Al₄In₂AsP₃Sb₂ (C2, monoclinic) was studied in r2SCAN, where its unit cell volume equals 606.5 Å³ and its number of atoms in the cell equals 24. Within rev-vdW-DF2, Mg₂PbCdO₄ (Pmm2, orthorhombic) is found to have a unit cell volume (Z = 1) of 132.6 Å³ and a volume per atom of 16.57 Å³. Within r2SCAN, Ni₅Fe₃ (Cmmm, orthorhombic) is found to have a unit cell volume of 176.3 Å³ and a number of formula units Z of 2. Within rSCAN, NbZrN (P4/nmm, tetragonal) is found to have a unit cell volume of 86.45 Å³ and a number of atoms in the cell of 6.